| crystal | space group | theory | remark | result |
|---|---|---|---|---|
| TlPrCdSe3 | Cmcm | GGA-PBEsol | - | unit cell volume 674.8 Å³; number of atoms in the cell 24 |
| Ge1 Li2 Pb1 S2 Se2 | Fmm2 | HSE | - | unit cell volume (Z = 4) 713.9 Å³ |
| N1 Nb1 O1 | I4<sub>1</sub>md | PET-OMAD-S (machine-learned potential) | - | unit cell volume 156.3 Å³; number of atoms in the cell 12 |
| beta-brass (ZnCu) | Pm-3m | PET-OMat-S (machine-learned potential) | - | unit cell volume 25.92 Å³; number of atoms in the cell 2 |
| Cr1 Mo2 O8 | P-3m1 | r²SCAN+rVV10 | - | unit cell volume 155.4 Å³; number of atoms in the cell 11; volume per atom 14.12 Å³ |
| Cr1 N2 U2 | I4/mmm | r²SCAN | - | unit cell volume 151.5 Å³; number of formula units Z 2 |
| Ga7 Ge6 Li3 N16 | P6<sub>3</sub> | r²SCAN | - | unit cell volume (Z = 2) 714.2 Å³; volume per atom 11.16 Å³ |
| Ge1 Se1 Si1 Te1 Zr2 | Pmm2 | HSE | - | unit cell volume 123.2 Å³; number of formula units Z 1 |
| Hg2Cd3 | C2/m | MACE-MPA-0 (machine-learned potential) | doubtful: it relaxed to a cell whose proportions differ from the given one's by over 8% | unit cell volume (10 atoms) 239.6 Å³ |
| Fe1 Pd1 Pt2 | P4/mmm | GGA-PBEsol | - | unit cell volume (Z = 1) 57.14 Å³; volume per atom 14.29 Å³ |
| Ga2 O4 S1 Sb2 Se1 | I4mm | PBEsol+D3(BJ) | - | unit cell volume 313.2 Å³; number of atoms in the cell 20 |
| Li9 O16 Si2 V5 | P-1 | r²SCAN+U | - | unit cell volume (32 atoms) 272.0 Å³ |